barium monogermanide (Cmcm, no. 63); r2SCAN+rVV10; maximum plasma frequency 2.47 eV; plasma frequency anisotropy ω_p,max/ω_p,mid 1.5